Computed values

Experimentally, LiYF4 (I41/a) has a band gap of 10.3 eV (scheelite, single crystal). G0W0 and the Bethe-Salpeter equation, for the lowest exciton, which may be dark or indirect gives scheelite LiYF4 (using the r²SCAN-relaxed structure) a calculated optical bandgap of 10.69 eV.